Calculated properties

Within vdW-DF3-opt2, CdTi$_2$Mo (space group #123) is found to have an average DOS within approximately ±0.2 eV of the Fermi level of 0.933 states/eV per atom and a Fermi-surface average of v$_F$ of 3.017 10⁵ m/s.
GaAl$_2$BP$_4$ (space group #44) was studied in N12, where its average DOS within approximately ±0.2 eV of the Fermi level equals 0.240 states/eV per atom.
Within PBEsol, AgSbSe (space group #12) is found to have an average DOS within approximately ±0.2 eV of the Fermi level of 0.239 states/eV per atom, a G$_H$ of 14.86 GPa, a VRH-averaged elastic modulus E of 39.90 GPa, a Voigt-Reuss-Hill Poisson ratio ν$_{VRH}$ of 0.343, a speed of sound (longitudinal, polycrystalline) of 2.961 km/s and a v$_t$ (polycrystal) of 1.448 km/s.
tetramanganese nitride (Mn$_4$N) (space group #221) (-0.8% uniaxial strain parallel to [111]) was studied in LDA, where its average DOS within approximately ±0.2 eV of the Fermi level equals 0.918 states/eV per atom, its spin polarisation of the electronic states near the Fermi level equals 54.43 %, its largest local spin magnetic moment μ$_{spin}$ equals 2.599 μB, its energy relative to the unstrained structure equals 0.790 meV per atom and its uniaxial stress (tension positive) equals -3.312 GPa. When unstrained Mn4N (Pm-3m) is measured, the ordered moment is 4 μB (for Mn, corner site, approximate).
Hf3VCo4 (space group P4/mmm) was studied in HSEsol, where its average DOS within approximately ±0.2 eV of the Fermi level equals 0.304 states/eV per atom, its spin polarisation of the electronic states near the Fermi level equals 48.25 % and its largest local spin magnetic moment μ$_{spin}$ equals 1.646 μB.
the BaPt$_2$In (10$\bar{1}$0) surface (space group #194) (film 12.0 angstroms in thickness) was studied in r2SCAN, where its average DOS within approximately ±0.2 eV of the Fermi level equals 0.522 states/eV per atom.
D019 WCo$_3$ ((0001)-plane biaxial strain: -2%) was studied in LDA, where its average DOS within approximately ±0.2 eV of the Fermi level equals 1.008 states/eV per atom, its spin polarisation of the electronic states near the Fermi level equals -0.83 % and its largest local spin magnetic moment μ$_{spin}$ equals 0.142 μB.
alpha-yttrium dicarbide was studied in rev-vdW-DF2, where its average DOS within approximately ±0.2 eV of the Fermi level equals 0.257 states/eV per atom and its Fermi-surface average of v$_F$ equals 9.275 10⁵ m/s.